Simulation summary

With r2SCAN+U, we obtain for BiMnO(AsO$_4$) [P$\bar{1}$] a magnetic moment of 0.00 μB per formula unit.
With r²SCAN, we obtain for FePtSb$_6$ [C2/m] a magnetic moment of 0.00 μB per formula unit.
Calculations on Fe$_3$Al$_2$Si$_3$O$_{12}$ garnet with rVV10 (remark: in its own antiferromagnetic order) yield a magnetic moment of 0.00 μB per formula unit.
Calculations on W$_2$Mo$_2$Re [I4/mmm] with PBEsol yield a magnetic moment of 0.00 μB per formula unit.
With r²SCAN, we obtain for stannite-type copper zinc silicon selenide a magnetic moment of 0.00 μB per formula unit.
With TASK, we obtain for Mn$_6$FeCo$_5$ [Immm] a magnetic moment of 31.18 μB per formula unit.
Calculations on ZrPtAu [Cmcm] with r²SCAN yield a magnetic moment of 0.00 μB per formula unit.
With r²SCAN, we obtain for Sm$_3$AlS$_6$ [Cmc2$_1$] (remark: 4f moments left out) a magnetic moment of 0.00 μB per formula unit.